Computed values

r2SCAN run on MgAg5In2 [I4/mmm] finished: energy above hull = 27 meV/atom, cohesive energy = 2.69 eV/atom, states at Fermi level = 0.26 per eV per atom, unenhanced Sommerfeld coefficient = 4.80 mJ/(mol K²), density = 8.83 g/cm³
r2SCAN+rVV10 run on Th₄GeAsTe₂ [P2/m] finished: energy above hull = 0.0 meV/atom, cohesive energy = 6.00 eV/atom, states at Fermi level = 0.70 per eV per atom, unenhanced Sommerfeld coefficient = 13.12 mJ/(mol K²), density = 9.36 g/cm³, formation energy with spin-orbit coupling = -1.304 eV/atom
r2SCAN run on NdGa₆ intermetallic [P4/nbm] finished: energy above hull = 0.0 meV/atom, states at Fermi level = 0.12 per eV per atom, unenhanced Sommerfeld coefficient = 1.96 mJ/(mol K²), density = 6.79 g/cm³
r2SCAN run on ScGa₇ intermetallic [Fm3̄m] finished: energy above hull = 120 meV/atom, cohesive energy = 3.12 eV/atom, states at Fermi level = 0.53 per eV per atom, unenhanced Sommerfeld coefficient = 10.08 mJ/(mol K²), density = 6.30 g/cm³
r2SCAN run on La7Pt2Ag [P4/mbm] finished: energy above hull = 0.0 meV/atom, cohesive energy = 4.79 eV/atom, states at Fermi level = 1.05 per eV per atom, unenhanced Sommerfeld coefficient = 24.8 mJ/(mol K²), density = 7.79 g/cm³, formation energy with spin-orbit coupling = -0.608 eV/atom
r2SCAN run on MgAgAu₁₄ intermetallic [P4/mmm] finished: energy above hull = 5 meV/atom, cohesive energy = 3.40 eV/atom, states at Fermi level = 0.27 per eV per atom, unenhanced Sommerfeld coefficient = 10.4 mJ/(mol K²), density = 17.19 g/cm³, formation energy with spin-orbit coupling = -0.115 eV/atom
r2SCAN run on LaIn3 [P63/mmc] finished: energy above hull = 0.0 meV/atom, cohesive energy = 3.38 eV/atom, states at Fermi level = 0.33 per eV per atom, unenhanced Sommerfeld coefficient = 3.08 mJ/(mol K²), density = 7.40 g/cm³; vs measured: LaIn3 (AuCu3 type, Pm-3m): Sommerfeld coefficient 6.28 mJ/(mol K²)
r2SCAN run on Y2HfIr4Ge3 [P-4m2] finished: energy above hull = 54 meV/atom, cohesive energy = 6.39 eV/atom, states at Fermi level = 0.41 per eV per atom, unenhanced Sommerfeld coefficient = 9.6 mJ/(mol K²), density = 12.12 g/cm³, formation energy with spin-orbit coupling = -0.902 eV/atom
r2SCAN run on ScTiCu₄Zn₂ intermetallic [P4/mmm] finished: energy above hull = 11 meV/atom, cohesive energy = 3.63 eV/atom, states at Fermi level = 0.49 per eV per atom, unenhanced Sommerfeld coefficient = 9.28 mJ/(mol K²), density = 7.23 g/cm³
r2SCAN run on Ba2Ni2In3 [C2/m] finished: energy above hull = 147 meV/atom, cohesive energy = 3.24 eV/atom, states at Fermi level = 0.60 per eV per atom, unenhanced Sommerfeld coefficient = 9.87 mJ/(mol K²), density = 6.78 g/cm³
r2SCAN run on scandium hafnium titanium arsenide (ScHfTi₂As₂) [I4mm] finished: energy above hull = 8 meV/atom, cohesive energy = 5.30 eV/atom, states at Fermi level = 0.41 per eV per atom, unenhanced Sommerfeld coefficient = 5.88 mJ/(mol K²), density = 7.41 g/cm³, formation energy with spin-orbit coupling = -1.049 eV/atom
r2SCAN run on erbium iron germanide (ErFe₄Ge₂) [P4₂/mnm] finished: energy above hull = 63 meV/atom, states at Fermi level = 0.49 per eV per atom, unenhanced Sommerfeld coefficient = 8.12 mJ/(mol K²), density = 8.49 g/cm³, net moment without 4f moments = 9.83 μB per formula unit
r2SCAN+U run on CuMnAsO₆ [P3̄1c] finished: energy above hull = 66 meV/atom, states at Fermi level = 0.24 per eV per atom, unenhanced Sommerfeld coefficient = 4.95 mJ/(mol K²), density = 5.65 g/cm³
r2SCAN run on Ti3Ni2Zn3 [P-62m] finished: energy above hull = 48 meV/atom, cohesive energy = 3.78 eV/atom, states at Fermi level = 0.72 per eV per atom, unenhanced Sommerfeld coefficient = 13.60 mJ/(mol K²), density = 6.65 g/cm³
r2SCAN run on Sr₂AlSn₂ intermetallic [Ibam] finished: energy above hull = 84 meV/atom, cohesive energy = 3.29 eV/atom, states at Fermi level = 0.61 per eV per atom, unenhanced Sommerfeld coefficient = 7.25 mJ/(mol K²), density = 4.38 g/cm³, formation energy with spin-orbit coupling = -0.557 eV/atom
r2SCAN run on Ca₃Ag₂Au₄ intermetallic [C2/m] finished: energy above hull = 31 meV/atom, cohesive energy = 3.47 eV/atom, states at Fermi level = 0.31 per eV per atom, unenhanced Sommerfeld coefficient = 6.66 mJ/(mol K²), density = 9.13 g/cm³, formation energy with spin-orbit coupling = -0.613 eV/atom
r2SCAN run on YNiSb [P63/mmc] finished: energy above hull = 91 meV/atom, cohesive energy = 4.67 eV/atom, states at Fermi level = 0.42 per eV per atom, unenhanced Sommerfeld coefficient = 2.97 mJ/(mol K²), density = 7.08 g/cm³, formation energy with spin-orbit coupling = -0.898 eV/atom
r2SCAN run on rock-salt vanadium carbide (VC) finished: energy above hull = 72 meV/atom, cohesive energy = 6.68 eV/atom, states at Fermi level = 0.54 per eV per atom, unenhanced Sommerfeld coefficient = 2.52 mJ/(mol K²), density = 5.87 g/cm³; vs measured: cohesive energy 6.93 eV per atom (NaCl type), Sommerfeld coefficient 3.14 mJ/(mol K²) (nearly stoichiometric, composition closest to 1:1), density 5.8 g/cm³
r2SCAN run on Ca₂MgAu₂Al₃ intermetallic [Cm] finished: energy above hull = 10 meV/atom, cohesive energy = 3.53 eV/atom, states at Fermi level = 0.38 per eV per atom, unenhanced Sommerfeld coefficient = 7.12 mJ/(mol K²), density = 5.72 g/cm³, formation energy with spin-orbit coupling = -0.622 eV/atom
r2SCAN+rVV10 run on Ba₈Pt₃Ag intermetallic [R3̄m] finished: energy above hull = 25 meV/atom, cohesive energy = 3.81 eV/atom, states at Fermi level = 0.73 per eV per atom, unenhanced Sommerfeld coefficient = 20.5 mJ/(mol K²), density = 5.48 g/cm³, formation energy with spin-orbit coupling = -0.492 eV/atom
r2SCAN run on La₂In intermetallic [Pnma] finished: energy above hull = 4 meV/atom, cohesive energy = 3.91 eV/atom, states at Fermi level = 0.98 per eV per atom, unenhanced Sommerfeld coefficient = 6.96 mJ/(mol K²), density = 6.53 g/cm³
r2SCAN run on copper zinc oxide (Cu₂ZnO₄) [R3m] finished: energy above hull = 85 meV/atom, cohesive energy = 3.79 eV/atom, states at Fermi level = 0.43 per eV per atom, unenhanced Sommerfeld coefficient = 7.07 mJ/(mol K²), density = 6.00 g/cm³
r2SCAN run on TiCu₂Au₃ intermetallic [P4/mmm] finished: energy above hull = 64 meV/atom, cohesive energy = 3.99 eV/atom, states at Fermi level = 0.46 per eV per atom, unenhanced Sommerfeld coefficient = 6.48 mJ/(mol K²), density = 13.83 g/cm³, formation energy with spin-orbit coupling = -0.223 eV/atom
r2SCAN run on holmium niobium germanide (Ho₂Nb₃Ge₄) [Pnma] finished: energy above hull = 0.0 meV/atom, states at Fermi level = 0.33 per eV per atom, unenhanced Sommerfeld coefficient = 6.93 mJ/(mol K²), density = 8.88 g/cm³